Crystal & Space group & Case & Theory & Remark & Surface energy referenced to the bulk and molecular H2 [J m-2] \\
\hline
SnGe4 & I41/a & (110) surface, 9.8 Å film, hydrogen-capped & LDA & doubtful: it includes the strain energy of another functional's geometry & 0.234 \\